Computed values

compound & space group & functional & electron band mass [m0] \\
\hline
C$_{12}$H$_{17}$PS & P1 & r2SCAN+rVV10 & 12.00 \\
Cs$_{2}$GeF$_{4}$Br$_{2}$ & I4/mmm & HSE12s & 0.56 \\